DFT results

MgOF (C2/m)
functional: r²SCAN
remark: without LO-TO splitting
maximum zone-center phonon frequency (no LO-TO splitting): 996 cm-1

tetragonal Cs5HAt4 (I4, tetragonal)
functional: r²SCAN+rVV10
E above hull: 67 meV atom⁻¹
ρ: 4.58 g/cm^3
SOC-corrected formation energy: -1.198 eV per atom

orthorhombic intermetallic Y2Rh3Sn5 (Cmc2_1, orthorhombic)
functional: r²SCAN
bare intraband plasma frequency ħω_p: 3.21 eV
minimum unscreened plasma energy over polarizations: 1.52 eV
lowest bulk plasmon energy: 15.86 eV
total solar absorptance of an opaque surface: 47 %
daylight transmission at 10 nm thickness: 23 %
width of the hyperbolic frequency range: 0.00 eV

orthorhombic yttrium zinc indium telluride (YZnInTe3) (Pnma, orthorhombic)
functional: r²SCAN+rVV10
E above hull: 36 meV atom⁻¹
E_coh per atom: 3.61 eV per atom
ρ: 5.85 g/cm^3
SOC-corrected formation energy: -0.907 eV per atom

rhombohedral potassium lutetium sulfide (KLuS2) (R-3m, rhombohedral), (10-14) slab, S termination above KLu
functional: r²SCAN
tensile surface stress τ averaged over in-plane directions: 0.7 N/m

trigonal intermetallic BaSrPd (P3m1, trigonal)
functional: r²SCAN+rVV10
interband ε2 at 0.5 eV: 49
interband ε2 at 0.75 eV: 30
interband ε2 at 1 eV: 22
interband ε2 at 1.25 eV: 16
interband ε2 at 1.5 eV: 15
interband ε2 at 2 eV: 8.8

NbPd2 (I4/mmm)
functional: RPA@r²SCAN
enthalpy of formation: -0.43 eV per atom

Pt3Sn(111)/V2O5(001) stack
functional: r²SCAN+rVV10
remark: this method failed a lab check: a work of adhesion's change between two substrates
work of separation (WoS): 0.73 J/m2
adhesion work (no more than twice the surface energy of the metal): 0.73 J/m2
equilibrium wetting angle θeq: 125 °

Ga2Te5(101) (I4/m)/RbPrSe2(10-14) (R-3m) interface
functional: r²SCAN+rVV10
work of interfacial separation: 0.349 J/m2
minimum interfacial distance: 2.46 Å
interface dipole barrier: 0.721 eV

monoclinic potassium lanthanum ruthenium oxide (KLa2RuO6) (C2/m, monoclinic)
functional: DFT-LDA
remark: not the ground state
maximum site-projected spin moment: 1.904 μ_B

monoclinic calcium scandium plutonium oxide (Ca2ScPuO6) (P2_1/c, monoclinic)
functional: r²SCAN+U
magnetization M: 0.30 μB per atom

monoclinic barium indium bismuth antimonide (BaIn2BiSb) (P2/m, monoclinic)
functional: r²SCAN+rVV10
enthalpy of formation: -0.60 eV per atom